First-principles data

[r²SCAN+rVV10] C6H16AuBF4N4 (C2/c): formation energy per atom = -0.64 eV/atom
[hybrid DFT (HSE06)] RuRhP (ruthenium rhodium phosphide) (F-43m): calculated electronic band gap = 0.00 eV
[DFT (r2SCAN)] MnCoNiSi (manganese cobalt nickel silicide) (F-43m) (remark: metallic, and in good metals electrons carry most of the heat): K/G = 2.01, compressional wave velocity = 6.64 km/s, transverse elastic wave velocity vt = 3.63 km/s, average sound speed v_avg = 4.05 km/s, Debye temperature (ΘD) = 536 K, glass limit of κ_lat = 1.5 W m-1 K-1
[r²SCAN+rVV10] amorphous C4H (density 2.310 g/cm³) (remark: a learned potential made the glass; this method failed its lab check; its conductivities tend to be low): thermal conductivity at 600 K from Allen-Feldman theory = 2.30 W m-1 K-1